We ran r²SCAN+rVV10 on Tl2ZrSe3 [No. 11] and found that its net magnetic moment is 0.00 μB per formula unit.